DFT results

Zr3InN [Pmmm] | SCAN | volume of the unit cell 93.00 Å³ | number of atoms in the cell 5 | volume per atom 18.60 Å³
MgZn3SSe3 [P3m1] | PBEsol | cell volume V 179.4 Å³ | number of formula units Z 1
Mg2PdAg [P4/mmm] | PBEsol | cell volume V (4 atoms) 66.47 Å³ | volume per atom 16.62 Å³
Co2PtS3 [P42/mmc, tetragonal] | r²SCAN+rVV10 | conventional cell volume (Z = 2) 213.6 Å³
F4Tl2Zn [I4/mmm, tetragonal] | r²SCAN+SOC | volume of the unit cell 234.0 Å³ | number of atoms in the cell 14
MoNbSeTe3 [P-6m2, hexagonal] | rev-vdW-DF2 | conventional cell volume (12 atoms) 295.0 Å³
Cd2MnRh [Fm-3m, cubic] | PBE | volume of the unit cell (16 atoms) 274.9 Å³ | volume per atom 17.18 Å³
BaPbSn2O6 [P4/mmm] | PBE | cell volume V 143.7 Å³ | number of formula units Z 1
α-ThSi2-type LaSi2 | PBEsol | unit cell volume (12 atoms) 252.5 Å³ | volume per atom 21.04 Å³
Y4Ni2GaGe4 [C2/m] | r2SCAN | unit-cell volume (Z = 2) 425.5 Å³
Ge3Pb2 [R3m, rhombohedral] | PBEsol | volume of the conventional unit cell (hexagonal axes, Z = 6) 893.2 Å³
CuO4Sn3 [P4mm, tetragonal] | PBE+D3(BJ) | unit cell volume 131.0 Å³ | number of atoms in the cell 8 | volume per atom 16.37 Å³
GaLa2SbTe6 [Cm, monoclinic] | r²SCAN+D3(BJ)-ATM | unit-cell volume 740.0 Å³ | number of formula units Z 2
Mn2P [I4/mcm, tetragonal] | PET-OMAD-S (machine-learned potential) | volume of the conventional unit cell (Z = 4) 125.7 Å³
CuNiO2 [I4122, tetragonal] | r²SCAN+rVV10 | cell volume V (16 atoms) 161.2 Å³
PbRh3Sn2 [P-62m, hexagonal] | r2SCAN | volume of the unit cell 119.5 Å³ | number of atoms in the cell 6